DFT (PBEsol) gives α-quartz silica (P3_221) a unit cell volume (9 atoms) of 116.1 Å³.

DFT (PBEsol) predicts that Ru2Co (P-3m1) has a unit cell volume of 74.73 Å³ and a number of atoms in the cell of 6.

DFT (PBEsol) predicts that ordered Hf0.75Ti0.25P (P3m1) has a unit cell volume of 135.2 Å³ and a number of atoms in the cell of 8.

SevenNet-0 (machine-learned potential) gives CoNiCu3 (Imm2) a unit cell volume of 113.2 Å³ and a number of atoms in the cell of 10.

DFT (PBE) predicts that K2WAgF6 (Fm-3m) has a unit cell volume of 734.2 Å³ and a number of atoms in the cell of 40.

DFT (PBEsol) gives InGa4N4Sb (Cm) a unit cell volume of 291.8 Å³ and a number of atoms in the cell of 20.

DFT (PBEsol) gives Rb5Cl3Br2 (Immm) a unit cell volume of 737.7 Å³ and a number of formula units Z of 2.

MACE-MPA-0 (machine-learned potential) predicts that MnAu5 (Cmmm) has a unit cell volume (12 atoms) of 212.4 Å³.

MACE-MPA-0+D3(BJ) (machine-learned potential) gives wurtzite beryllium selenide (P6_3mc) a unit cell volume of 69.23 Å³ and a number of atoms in the cell of 4.

Hartree-Fock predicts that Ba3Mg2Cu2As4 (P-3m1) has a unit cell volume (Z = 1) of 322.2 Å³.

hybrid DFT (HSE06) predicts that copper indium telluride (I-42d) has a unit cell volume of 489.4 Å³, a number of atoms in the cell of 16 and a volume per atom of 30.59 Å³.

DFT (PBEsol) gives Ce2YMn4Sn4 (Immm) a unit cell volume of 458.9 Å³ and a number of formula units Z of 2.

DFT (r2SCAN) predicts that Ba2Ce2O5 (Ima2) has a unit cell volume (36 atoms) of 720.7 Å³.

DFT (LDA) gives Ag3InSe2 (R32) a unit cell volume (hexagonal axes) of 366.6 Å³, a number of atoms in the cell of 18 and a volume per atom of 20.37 Å³.

EAM (force field) gives NiAu7 (Fm-3m) a unit cell volume (32 atoms) of 522.2 Å³.

B1WC predicts that Ba2GaTaO6 (Fm-3m) has a unit cell volume (Z = 4) of 511.8 Å³.

rVV10 predicts that HfTaS2Se2 (C2/m) has a unit cell volume of 274.6 Å³ and a number of atoms in the cell of 12.

r2SCAN+U gives MnScWO6 (P42nm) a unit cell volume of 203.4 Å³, a number of atoms in the cell of 18 and a volume per atom of 11.30 Å³.

MACE-MPA-0 (machine-learned potential) gives TiTaRuCu (F-43m) a unit cell volume of 242.5 Å³ and a number of formula units Z of 4.

PET-OMat-S (machine-learned potential) predicts that Hf2Ti2AuZn (Cm) has a unit cell volume of 221.7 Å³ and a number of formula units Z of 2.

rev-vdW-DF2 predicts that Lu2In4C3At6 (C2/m) has a unit cell volume of 799.0 Å³, a number of atoms in the cell of 30 and a volume per atom of 26.63 Å³.

hybrid DFT (HSE06) gives Cu2SnSe2S (Cmc2_1) a unit cell volume of 540.0 Å³ and a number of formula units Z of 4.

HISS gives ZrVO4 (Pc) a unit cell volume (12 atoms) of 126.3 Å³.

DFT (r2SCAN) gives AcNbO4 (I4_1/a) a unit cell volume (Z = 4) of 367.4 Å³.